Simulation summary

With r²SCAN, we obtain for Ca₆Sc₂O₉ (P3̄1m) a net moment per formula unit of 0.00 μB.
Calculations on Ba6Os2N6O (R-3) with HSE (remark: doubtful: the cells may be in different spin or electronic states, so their differences needn't come from the stated change) yield a magnetic moment of 2.00 μB/formula unit.
With HSE, we obtain for Mn₂IrRh₂PtAl₂ (I4̄) (remark: another spin order may be lower) a magnetic moment of 9.44 μB per formula unit.
Calculations on Li₂CuAs (P6₃/mmc) with optB86b-vdW yield a total magnetic moment of 0.00 μB/formula unit.
Calculations on VIn₁₇Al₁₈P₃₆ (Pm) with r²SCANh (remark: the magnetic order is undecided) yield a total spin moment of 2.00 μB per formula unit.
With HSE, we obtain for La₂Te₃O₁₂ (P2₁/c) a magnetic moment of 0.00 μB/formula unit.
Calculations on Ag2Cr9O19 (C2/m) with r²SCAN (remark: another spin order may be lower) yield a total magnetic moment per formula unit of 18.0 μB.
With r²SCAN, we obtain for NiHg4 (Im-3m) a magnetic moment of 0.00 μB per formula unit.
With r²SCAN, we obtain for 1T-TiSe2 (P-3m1) a net magnetisation of 0.00 μB per formula unit.
Calculations on Mn₂FeGa (Imm2) with r²SCAN yield a total spin moment per formula unit of 0.00 μB.
With r²SCAN, we obtain for LiCaAs (P4/nmm) a magnetic moment of 0.00 μB/formula unit.
Calculations on GaHf₂O₄ (P2₁/c) with r²SCAN yield a magnetic moment of 0.00 μB per formula unit.
With r²SCAN+rVV10, we obtain for Co3AgCu2 (P3m1) (remark: another spin order may be lower) a magnetic moment of 5.45 μB/formula unit.
With r²SCAN, we obtain for MgAlCrO₄ spinel (Imma) a net magnetic moment of 0.00 μB per formula unit.
With r²SCAN, we obtain for Nb2SiO4 (Fd-3m) a net magnetic moment per f.u. of 0.00 Bohr magnetons.
Calculations on Ag₂Co₂TeO₆ (C2/m) with r²SCAN (remark: another spin order may be lower) yield a total magnetic moment of 6.00 μB/formula unit.